Mg3MnH7 in P63/mmc by DFT-r2SCAN -> ⟨q_Bader⟩(Mg) 1.67 e, ⟨q_Bader⟩(Mn) 0.05 e, ⟨q_Bader⟩(H) -0.72 e
AsAu2Na4Sb in No. 38 by DFT-r2SCAN -> ⟨q_Bader⟩(Na) 0.82 e, ⟨q_Bader⟩(Au) -0.65 e, ⟨q_Bader⟩(Sb) -0.98 e, ⟨q_Bader⟩(As) -1.00 e
Ba2Ge3 in No. 63 by DFT-r2SCAN -> ⟨q_Bader⟩(Ba) 1.17 e, ⟨q_Bader⟩(Ge) -0.78 e
Ca4CrN4 in No. 62 by DFT-r2SCAN -> ⟨q_Bader⟩(Ca) 1.45 e, ⟨q_Bader⟩(Cr) 1.10 e, ⟨q_Bader⟩(N) -1.72 e
Mn3Ni12Cu in P4/mmm by DFT-r2SCAN -> ⟨q_Bader⟩(Mn) 0.68 e, ⟨q_Bader⟩(Ni) -0.17 e, ⟨q_Bader⟩(Cu) 0.03 e
mercury in No. 166 by DFT-r2SCAN -> ⟨q_Bader⟩(Hg) 0.00 e
Al3Ga2Zn in No. 2 by DFT-r2SCAN -> ⟨q_Bader⟩(Zn) -0.26 e, ⟨q_Bader⟩(Ga) -0.49 e, ⟨q_Bader⟩(Al) 0.41 e
Ba2NbO3N in Immm by DFT-r2SCAN -> ⟨q_Bader⟩(Ba) 1.52 e, ⟨q_Bader⟩(Nb) 2.67 e, ⟨q_Bader⟩(O) -1.36 e, ⟨q_Bader⟩(N) -1.61 e
SrMnZr2N4 in Cmcm by DFT-r2SCAN -> ⟨q_Bader⟩(Sr) 1.46 e, ⟨q_Bader⟩(Mn) 1.15 e, ⟨q_Bader⟩(Zr) 2.26 e, ⟨q_Bader⟩(N) -1.78 e
Au4CuInMg2 in No. 166 by DFT-r2SCAN -> ⟨q_Bader⟩(Mg) 1.64 e, ⟨q_Bader⟩(Cu) 0.28 e, ⟨q_Bader⟩(Au) -1.04 e, ⟨q_Bader⟩(In) 0.60 e
Al8AuRh2 in No. 12 by DFT-r2SCAN -> ⟨q_Bader⟩(Au) -2.84 e
Al4Rh5Ta in No. 123 by DFT-r2SCAN -> ⟨q_Bader⟩(Ta) 1.16 e, ⟨q_Bader⟩(Rh) -1.91 e, ⟨q_Bader⟩(Al) 2.10 e